Crystal, Theory, Shortest distance across [Å], Interface dipole [eV]
Fm-3m TaC(100) on Pa-3 PtAs2(100), r2SCAN+rVV10, 2.67, -1.59